First-principles data

With DFT (PBEsol), we obtain for CSi<sub>3</sub> (R3m) a unit cell volume (hexagonal axes, 12 atoms) of 169.8 Å³.
With r2SCAN+rVV10, we obtain for C6H5CuN4O2S (P21/c) a unit cell volume (76 atoms) of 814.7 Å³.
Calculations on Hg<sub>4</sub>MgSTe<sub>4</sub> (I-4m2) with vdW-DF3-opt1 yield a volume of the conventional unit cell of 658.1 Å³ and a number of formula units Z of 2.
With DFT (PBE), we obtain for ordered AgBr<sub>0.5</sub>I<sub>0.5</sub> (R3m) a unit-cell volume (hexagonal axes, 12 atoms) of 407.4 Å³ and a volume per atom of 33.95 Å³.
Calculations on Ta<sub>8</sub>Ru<sub>3</sub>Cu intermetallic (P4/mmm) with MACE-MPA-0 (machine-learned potential) yield a unit-cell volume of 197.6 Å³ and a number of atoms in the cell of 12.
Calculations on Hg<sub>2</sub>SSe (Cc) with DFT (PBEsol) yield a unit cell volume of 871.7 Å³ and a number of formula units Z of 8.
Calculations on Ag<sub>2</sub>Ge<sub>3</sub>Br<sub>8</sub> (C2/m) with r2SCAN+rVV10 yield a volume of the unit cell of 721.5 Å³, a number of atoms in the cell of 26 and a volume per atom of 27.75 Å³.
Calculations on manganese ditelluride (P6<sub>3</sub>/mmc) with rev-vdW-DF2 yield a cell volume V of 150.3 Å³ and a number of atoms in the cell of 6.